First-principles data

r2SCAN+U predicts that CaFeZrNbO7 [Cc] has an energy above hull of 21 meV/atom and a density of 4.89 g/cm³.
r2SCAN+rVV10 predicts that W3MoSe6S2 [P3m1] has an energy above hull of 12 meV/atom, a cohesive energy of 5.18 eV/atom, a density of 8.21 g/cm³ and a formation energy with spin-orbit coupling of -0.696 eV/atom.
r2SCAN+U predicts that UCaCsBr6 [P-31c] has an energy above hull of 22 meV/atom and a density of 3.74 g/cm³.
r2SCAN+rVV10 gives Hg3H2As2O8 [C2/c] an energy above hull of 4 meV/atom, a cohesive energy of 3.41 eV/atom, a density of 7.35 g/cm³ and a formation energy with spin-orbit coupling of -1.014 eV/atom.
r2SCAN+rVV10 predicts that VCrSe4 [P-6m2] has an energy above hull of 87 meV/atom, a cohesive energy of 3.94 eV/atom and a density of 5.67 g/cm³.
r²SCAN predicts that Sc2ZnS4 [Pnma] has an energy above hull of 29 meV/atom, a cohesive energy of 4.87 eV/atom and a density of 3.25 g/cm³.
r2SCAN+rVV10 gives HgLiAsCl6 [C2] an energy above hull of 57 meV/atom, a cohesive energy of 2.58 eV/atom, a density of 3.73 g/cm³ and a formation energy with spin-orbit coupling of -1.097 eV/atom.
r2SCAN+rVV10 gives Ca4AsTe2Br [P2/m] an energy above hull of 39 meV/atom, a cohesive energy of 4.13 eV/atom, a density of 4.00 g/cm³ and a formation energy with spin-orbit coupling of -1.825 eV/atom.
r2SCAN+rVV10 gives Tl2CaO2 [R-3m] an energy above hull of 0.0 meV/atom, a cohesive energy of 4.27 eV/atom, a density of 8.45 g/cm³ and a formation energy with spin-orbit coupling of -1.696 eV/atom.
r²SCAN predicts that URb2O4 [I4/mmm] has an energy above hull of 0.0 meV/atom, a cohesive energy of 5.46 eV/atom, a density of 5.92 g/cm³ and a formation energy with spin-orbit coupling of -2.873 eV/atom. In experiments on URb2O4 (I4/mmm), the formation enthalpy is -452 kcal/mol, or -2.8001 eV/atom (298 K, solution-reaction calorimetry).
r2SCAN+U gives UHg2KCl6 [Fm-3m] an energy above hull of 142 meV/atom and a density of 4.06 g/cm³.
r2SCAN+U gives Mn12O7F17 [P1] an energy above hull of 52 meV/atom and a density of 4.35 g/cm³.
r²SCAN gives RhCaBa3O6 [R-3c] an energy above hull of 0.0 meV/atom, a cohesive energy of 5.31 eV/atom and a density of 6.10 g/cm³.
r2SCAN+rVV10 gives cubic SnCsBr3 [Pm-3m] an energy above hull of 6 meV/atom, a cohesive energy of 3.09 eV/atom, a density of 4.24 g/cm³ and a formation energy with spin-orbit coupling of -1.343 eV/atom.
r2SCAN+rVV10 gives Ga2RuBr8 [C2/m] an energy above hull of 26 meV/atom, a cohesive energy of 2.97 eV/atom and a density of 4.57 g/cm³.
r2SCAN+rVV10 gives PuIn3Y2Te6 [C2/m] an energy above hull of 32 meV/atom, a cohesive energy of 4.03 eV/atom, a density of 6.30 g/cm³ and a formation energy with spin-orbit coupling of -1.063 eV/atom.
r²SCAN gives AlMnKH6 [P-6m2] an energy above hull of 32 meV/atom, a cohesive energy of 2.57 eV/atom and a density of 2.27 g/cm³.
r2SCAN+rVV10 predicts that C14H13F3O5 [P-1] has an energy above hull of 265 meV/atom, a cohesive energy of 4.94 eV/atom and a density of 1.67 g/cm³.
r2SCAN+rVV10 gives Sn2Se3S [P-1] an energy above hull of 10 meV/atom, a cohesive energy of 3.47 eV/atom, a density of 5.39 g/cm³ and a formation energy with spin-orbit coupling of -0.448 eV/atom.
r²SCAN gives GaReGe [I4mm] an energy above hull of 35 meV/atom, a cohesive energy of 4.79 eV/atom, a density of 12.62 g/cm³ and a formation energy with spin-orbit coupling of -0.010 eV/atom.
r²SCAN predicts that FrRa2Nb3O10 [P4/mmm] has an energy above hull of 7 meV/atom, a density of 7.13 g/cm³ and a formation energy with spin-orbit coupling of -2.974 eV/atom.
r²SCAN predicts that RhKFr2F6 [Fm-3m] has an energy above hull of 0.0 meV/atom, a density of 6.08 g/cm³ and a formation energy with spin-orbit coupling of -2.629 eV/atom.
r²SCAN gives Mg2InSbN4 [Pmn21] an energy above hull of 7 meV/atom, a cohesive energy of 3.89 eV/atom, a density of 5.09 g/cm³ and a formation energy with spin-orbit coupling of -0.442 eV/atom.
r²SCAN gives KMgCl3 [Pnma] an energy above hull of 9 meV/atom, a cohesive energy of 3.50 eV/atom and a density of 2.34 g/cm³. Measurements on it find a density of 2.34 g/cm³ (orthorhombic perovskite, single crystal, direct density measurement).
r2SCAN+rVV10 predicts that La4N2TeSe2 [C2/m] has an energy above hull of 102 meV/atom, a cohesive energy of 5.80 eV/atom, a density of 5.66 g/cm³ and a formation energy with spin-orbit coupling of -1.978 eV/atom.
r²SCAN predicts that monoclinic ZnAs2 has an energy above hull of 0.0 meV/atom, a cohesive energy of 2.63 eV/atom and a density of 5.12 g/cm³. In the lab, it shows a density of 4.94 g/cm³ (monoclinic).
r2SCAN+rVV10 predicts that GeSe [I4/m] has an energy above hull of 135 meV/atom, a cohesive energy of 3.49 eV/atom and a density of 4.50 g/cm³. When GeSe (Pnma) is measured, the cohesive energy is 642 kJ/mol (heats of formation) and the density is 5.6 g/cm³.
r2SCAN+U predicts that NbFeMg2O6 [R3] has an energy above hull of 33 meV/atom and a density of 4.60 g/cm³.
r²SCAN gives Na2GeOSe2 [Cmc21] an energy above hull of 19 meV/atom, a cohesive energy of 3.56 eV/atom and a density of 3.52 g/cm³.
r2SCAN+U predicts that TlFeF6 [P-31c] has an energy above hull of 29 meV/atom, a density of 5.66 g/cm³ and a formation energy with spin-orbit coupling of -2.283 eV/atom.
r2SCAN+U gives Cu2CdSe2O6Cl2 [C2/c] an energy above hull of 0.0 meV/atom and a density of 4.66 g/cm³.
r²SCAN gives Ba3NaSbO6 [R-3c] an energy above hull of 0.0 meV/atom, a cohesive energy of 4.96 eV/atom, a density of 5.94 g/cm³ and a formation energy with spin-orbit coupling of -2.518 eV/atom.